DFT results

Q: What does HSE06 give for PdGeTe (Pca21)?
A: The theoretical energy band gap is 0.00 eV.

Q: What does r2SCAN give for Ni4 Rh1 Y1 (No. 65)?
A: The volume is 13.9 Å³ per atom.

Q: What does r2SCAN give for Mg2Pt2In (C2/c)?
A: The zz component of the Mg electric-field-gradient tensor in its principal axis system is 1.39 ×10²¹ V/m², the Mg-site field-gradient asymmetry parameter is 0.65, the abs(CQ) for Mg is 6.71 MHz, the highest Mg NQR frequency is 1.88 MHz, the zz component of the In electric-field-gradient tensor in its principal axis system is -16.9 ×10²¹ V/m² and the In-site field-gradient asymmetry parameter is 0.06.

Task: estimate the r2SCAN result for Al1 F4 Na1 (No. 63).
Answer: high-frequency relative permittivity 1.83, optical refractive index 1.35, birefringence 0.005, normal-incidence reflectivity from ε∞ 0.022, electronic polarisability 3.65 Å³ per formula unit and frequency of the highest polar LO mode 751 cm-1

Q: What does DD-r2SCANH give for Cl6 Li1 Rb1 Sn1 (No. 149)?
A: The theoretical energy band gap is 6.71 eV.

Task: estimate the HSE06 result for F8 Na6 V1 (No. 225).
Answer: theoretical smallest direct band-gap energy Eg,dir 3.17 eV

Q: What does r2SCAN give for Cr1 Hg1 I1 O6 (No. 149)?
A: The absolute local spin moment on Cr including SOC is 2.33 μB.

Task: estimate the HSE06 result for a neutral Si vacancy (site 6 of 7) in Ti3VGeSi7 (P2) (36-atom cell, from the pure elements) (remark: doubtful: it includes the strain energy of another functional's geometry).
Answer: E_f 2.33 eV

Task: estimate the PET-MAD-S 1.6 (machine-learned potential) result for At3 Ca1 Na1 (No. 194) (under an applied pressure of 3 GPa).
Answer: volume 40.0 Å³ per atom

Task: estimate the r2SCAN result for Y4AuO7 (C2/m).
Answer: ε1 at 633 nm 3.8 and ε″(633 nm) 0.07

Task: estimate the r2SCAN+U result for Sr16Mn8O29 (P1).
Answer: 300 K effective density of valence-band states NV 9.9e+20 cm^-3, energy separation to the next valence band of the same spin 0.12 eV and energy offset to the valence-band maximum of the other spin channel 0.01 eV

Q: What does PET-OMat-S (machine-learned potential) give for Al3 Pd2 Sc1 (No. 191) (remark: without LO-TO splitting)?
A: The highest phonon wavenumber at q = 0 (without LO–TO splitting) is 482 cm-1.

Task: estimate the r2SCAN+rVV10 result for I4 Na1 Sr1 Tl1 (No. 74).
Answer: theoretical energy band gap 3.18 eV

Q: What does r2SCAN shifted to the HSE06 gap give for P7 Sr1 (No. 14)?
A: The 589 nm refractive index for polarization 15° off the c-axis is 3.20, the n (E ∥ b, λ = 589 nm) is 3.81 and the refractive index at 589 nm for light polarized at 49° to a is 4.05.

Task: estimate the r2SCAN result for Sb1 Sn1 Zr1 (No. 70).
Answer: per-atom electron population of the occupied Zr(4d) states 3.2, band center ε_4d − EF of occupied Zr states -1.73 eV, per-atom electron population of the occupied Sn(5s) states 1.5, band center ε_5s − EF of occupied Sn states -6.91 eV, per-atom electron population of the occupied Sn(5p) states 2.5 and band center ε_5p − EF of occupied Sn states -2.28 eV

Task: estimate the HSE06 result for Ac3 Au3 Sb4 (No. 220).
Answer: theoretical energy band gap 0.95 eV

Task: estimate the r2SCAN+rVV10 result for hole self-trapping in As1 In1 S3 (No. 36) (remark: no self-trapped carrier was found).
Answer: trapping energy 0.00 eV

Task: estimate the r2SCAN+rVV10 result for Cl4 Ga1 K1 (No. 62).
Answer: effective mass of electrons along the crystallographic b axis 0.45 m_0, effective mass of electrons along the crystallographic c axis 0.62 m_0 and effective electron mass in the a direction 0.83 m_0

Q: What does r2SCAN give for Al2 Au3 Cu4 (No. 2)?
A: The bulk resistivity times mean free path along the axis where the product is largest is 12.2 ×10⁻¹⁶ Ω m².

Task: estimate the r2SCAN+rVV10 result for Pb2 S8 Sn3 (No. 12).
Answer: ΔHf -0.51 eV atom⁻¹

Task: estimate the PBEsol result for Al1 Nb1 (No. 65).
Answer: electron-phonon interaction constant lambda 0.309 and electronic MFP λe (T = 300 K) 11.55 nm

Task: estimate the DD-RSH-CAM result for Li incorporated on the Ca sublattice in Ca1 Ge1 O3 (No. 2) (2i site at (0.28, 0.89, 0.87)).
Answer: transition level ε(+1/0) measured from the VBM 2.42 eV, transition level ε(+1/0) measured down from the CBM 4.85 eV, transition level ε(0/−1) measured from the VBM 2.48 eV and transition level ε(0/−1) measured down from the CBM 4.79 eV

Task: estimate the r2SCAN+rVV10 result for Ir1 Se4 Ti1 (No. 12).
Answer: DOS at EF with SOC 0.46 per eV per atom

Q: What does r2SCAN+rVV10 give for CrN(100) [Fm-3m] on a CdGeAs2(100) [I-42d] substrate?
A: The work of separation is 1.15 J/m^2, the shortest interatomic distance across the interface is 2.04 Å and the dipole potential step across the interface is -0.510 eV.

Q: What does r2SCAN give for Hf6Zn7 (R-3m)?
A: The nearest-neighbour spacing d(Zn–Zn) is 2.57 Å, the nearest-neighbour spacing d(Hf–Hf) is 2.72 Å and the NN Hf–Zn separation is 2.91 Å.

Q: What does r2SCAN give for Bi5 Na1 Nb4 O18 (No. 8)?
A: The modulus of rigidity is 53 GPa and the Young's modulus E is 126 GPa.

Q: What does r2SCAN with spin–orbit coupling give for holes in Sc3IrO6 (R-3) (remark: The holes are so heavy that they may hop rather than move in bands, which the calculation assumes)?
A: The maximum PF/τ at 300 K is 3.3 ×10¹⁰ W/(m K² s), the maximum PF/τ at 600 K is 2.2 ×10¹⁰ W/(m K² s) and the maximum PF/τ at 900 K is 1.6 ×10¹⁰ W/(m K² s).

Task: estimate the r2SCAN+U+rVV10 result for Cl6 Cs1 I1 Mn1 (No. 5).
Answer: 300 K effective density of valence-band states NV 4.5e+20 cm^-3, energy separation to the next valence band of the same spin 0.13 eV and energy offset to the valence-band maximum of the other spin channel 0.05 eV

Task: estimate the r2SCAN with hybrid band edges result for GaN covered by Pr0.9Sr0.1O1.45 (remark: a learned potential made the glass; 4f levels left out).
Answer: hole barrier height 0.04 eV

Task: estimate the r2SCAN+U, scaled to measurement result for KZnAsO4 (I-4).
Answer: Mn²⁺ emission energy (r2SCAN+U) 2.16 eV

Q: What does r2SCAN+rVV10 give for Au4 Ba2 Bi1 Sb3 (No. 115)?
A: The average Bader volume of Ba is 27.2 Å^3, the average Bader volume of Au is 26.4 Å^3, the average Bader volume of Bi is 28.2 Å^3 and the average Bader volume of Sb is 26.8 Å^3.

Task: estimate the r2SCAN+rVV10 result for Li3TaO4(001) [C2/c] on a KZnF3(100) [Pm-3m] substrate.
Answer: work of separation 1.61 J/m^2, shortest interatomic distance across the interface 1.99 Å and dipole potential step across the interface 0.187 eV